{"formula": "cassiterite (O2Sn)", "xc": "PET-MAD (a learned potential that was trained on r2SCAN), at its own relaxed structure and not DFT's", "conventional cell volume (6 atoms) [Å³]": 72.54}
{"formula": "TiZn4Zr", "sg": "F-43m, cubic", "xc": "DFT (r2SCAN)", "conventional cell volume [Å³]": 376.6, "number of formula units Z": 4, "volume per atom [Å³]": 15.69}
{"formula": "Al2Co", "sg": "P-3m1, trigonal", "xc": "DFT (PBEsol)", "conventional cell volume (3 atoms) [Å³]": 39.96, "volume per atom [Å³]": 13.32}
{"formula": "Cu6Ga2N", "sg": "Fm-3m, cubic", "xc": "DFT (LDA)", "conventional cell volume [Å³]": 415.2, "number of formula units Z": 4, "volume per atom [Å³]": 11.53}
{"formula": "Bi5O36PbPtSc5Sr12", "sg": "P1, triclinic", "xc": "r2SCANh", "conventional cell volume (60 atoms) [Å³]": 819.6, "volume per atom [Å³]": 13.66}
{"formula": "Nb2Ta3W", "sg": "Cmmm, orthorhombic", "xc": "r2SCAN-L", "conventional cell volume (12 atoms) [Å³]": 213.2}
{"formula": "BiNbO6Pb2", "sg": "Amm2, orthorhombic", "xc": "DFT (r2SCAN)", "conventional cell volume [Å³]": 339.9, "number of formula units Z": 2}
{"formula": "AgCu3", "sg": "P-6m2, hexagonal", "xc": "DFT (PBEsol)", "conventional cell volume (Z = 1) [Å³]": 51.43}
{"formula": "Br6CrInRb2", "sg": "Fm-3m, cubic", "xc": "r2SCAN+U+rVV10", "conventional cell volume [Å³]": 1300, "number of formula units Z": 4, "volume per atom [Å³]": 32.51}
{"formula": "I2La", "sg": "I4/mmm, tetragonal", "xc": "rev-vdW-DF2", "conventional cell volume (Z = 2) [Å³]": 213.7}
{"formula": "Ni3P", "sg": "I-4", "xc": "BLYP", "conventional cell volume [Å³]": 371.5, "number of formula units Z": 8}
{"formula": "HfN6RbSc2Ti2", "sg": "P-3m1, trigonal", "xc": "DFT (r2SCAN)", "conventional cell volume (Z = 1) [Å³]": 143.2, "volume per atom [Å³]": 11.93}
{"formula": "AuCu2", "sg": "Fd-3m, cubic", "xc": "DFT (PBEsol)", "conventional cell volume (Z = 8) [Å³]": 317.5}
{"formula": "EuSi8Sr3", "sg": "R32, rhombohedral", "xc": "SevenNet-0 (machine-learned potential)", "conventional cell volume (hexagonal axes) [Å³]": 832.6, "number of formula units Z": 3}
{"formula": "HgMgTe2", "sg": "C2/m, monoclinic", "xc": "DFT (PBEsol)", "conventional cell volume [Å³]": 230.0, "number of formula units Z": 2}
{"formula": "InS2Tl", "sg": "R-3m, rhombohedral", "xc": "DFT (r2SCAN)", "conventional cell volume (hexagonal axes, 12 atoms) [Å³]": 291.0}
{"formula": "IrY2", "sg": "Pnnm, orthorhombic", "xc": "DFT (r2SCAN)", "conventional cell volume [Å³]": 172.4, "number of formula units Z": 2, "volume per atom [Å³]": 28.74}
{"formula": "MnCo2AuN", "sg": "P4/mmm", "xc": "DFT (r2SCAN)", "conventional cell volume [Å³]": 58.40, "number of atoms in the cell": 5}
{"formula": "Al2BiLiO6", "sg": "R3, rhombohedral", "xc": "DFT (r2SCAN)", "conventional cell volume (hexagonal axes) [Å³]": 298.3, "number of formula units Z": 3, "volume per atom [Å³]": 9.942}
{"formula": "SeTeTi", "sg": "C2/m, monoclinic", "xc": "rVV10", "conventional cell volume [Å³]": 304.6, "number of atoms in the cell": 12, "volume per atom [Å³]": 25.39}
{"formula": "H5K2N", "sg": "P3m1, trigonal", "xc": "DFT (PBE)", "conventional cell volume (8 atoms) [Å³]": 127.6}
{"formula": "Sr6RhIr", "sg": "C2/m", "xc": "r2SCAN+rVV10", "conventional cell volume (16 atoms) [Å³]": 653.8}
{"formula": "CoFe6Pt", "sg": "P4/mmm, tetragonal", "xc": "MACE-MPA-0 (machine-learned potential)", "conventional cell volume [Å³]": 99.47, "number of formula units Z": 1}
{"formula": "B8CaMg", "sg": "Pmn2_1, orthorhombic", "xc": "DFT (r2SCAN)", "conventional cell volume [Å³]": 187.6, "number of atoms in the cell": 20}
{"formula": "LiPtZn", "sg": "I4mm, tetragonal", "xc": "HISS", "conventional cell volume [Å³]": 79.83, "number of formula units Z": 2}
{"formula": "Hg3MgSe4", "sg": "P-43m, cubic", "xc": "PET-OMAD-S (machine-learned potential)", "conventional cell volume (8 atoms) [Å³]": 224.8}
{"formula": "SbTe2Tl", "sg": "R-3m, rhombohedral", "xc": "r2SCAN+rVV10", "conventional cell volume (hexagonal axes, 12 atoms) [Å³]": 399.5, "volume per atom [Å³]": 33.29}
{"formula": "NiS4V2", "sg": "Fd-3m, cubic", "xc": "DFT (r2SCAN)", "conventional cell volume [Å³]": 934.1, "number of atoms in the cell": 56}
{"formula": "BrCdCl2I3IrRb", "sg": "P1, triclinic", "xc": "PET-MAD-S 1.6 (machine-learned potential)", "conventional cell volume (9 atoms) [Å³]": 322.9}
{"formula": "CdIn4La4Mg4Zn3", "sg": "P-43m, cubic", "xc": "PET-OMat-S (machine-learned potential)", "conventional cell volume [Å³]": 405.4, "number of atoms in the cell": 16}
{"formula": "beta-BrNZr", "xc": "r2SCAN+rVV10", "conventional cell volume (hexagonal axes, Z = 6) [Å³]": 337.0}
{"formula": "Bi2InSe4", "sg": "R-3m, rhombohedral", "xc": "GFN1-xTB (tight binding)", "conventional cell volume (hexagonal axes, Z = 3) [Å³]": 526.9}